## Ir<sub>5</sub>Sn<sub>4</sub>Po<sub>2</sub> (P-3m1, #164)
r²SCAN results
conventional cell volume: 239.5 Å³
number of formula units Z: 1
volume per atom: 21.77 Å³